ordered Mo$_4$Ga$_{1.25}$Al$_{1.75}$B$_4$ in Cmm2, (001) slab, slab: large by the study of adsorption in BEEF-vdW (on RPBE's structures) -> Bayesian error estimate σ for the adsorption energy of hydrogen (BEEF-vdW) 0.10 eV